Computed values

| Formula | Symmetry | Functional | Result |
|---|---|---|---|
| orthorhombic Na2PdSe2 | Cmc21 | DFT (r2SCAN) | formation enthalpy -0.95 eV per atom |
| Ga2GeTe | P-4m2 | DFT (r2SCAN) | calculated minimum direct energy gap 0.71 eV |
| monoclinic AsBa2Bi3Mg4 | Cm | DFT (LDA) | formation enthalpy -0.73 eV per atom |
| NiAs-type rhodium monotelluride | - | PET-OMat-S (machine-learned potential) | formation enthalpy -0.30 eV per atom |
| tetragonal Ba2F4I2O2U | I4/mmm | hybrid DFT (HSE06) | calculated minimum direct energy gap 3.10 eV |
| monoclinic Nb2O12Pt3Rb2 | C2/m | r2SCAN+rVV10 | magnetic moment per atom 0.00 μB/atom |
| Ti2NiAl3 | Cmcm | DFT (r2SCAN) | bulk modulus B 136 GPa |
| MgZrF6 | R-3 | DFT (r2SCAN) | formation enthalpy -3.97 eV per atom |
| orthorhombic GeSi2Y2 | Immm | r2SCAN with the coupling to phonons | electronic heat capacity coefficient γel (r2SCAN functional) 3.79 mJ/(mol K²) |
| TaZr2NbN4 | P-6m2 | DFT (PBE) | DOS near EF (about ±0.2 eV) 0.374 states/eV per atom |
| tetragonal Ge2InLa2 | P4/mbm | r2SCAN+rVV10 | theoretical density 6.83 g/cm^3; decomposition energy (negative if stable) -43 meV per atom; cohesive energy 4.73 eV per atom; DOS at EF 0.46 per eV per atom |
| tetragonal As2PdRb2Zr | P42/nmc | r2SCAN+rVV10 | theoretical density 5.36 g/cm^3; decomposition energy (negative if stable) -8 meV per atom; cohesive energy 3.85 eV per atom |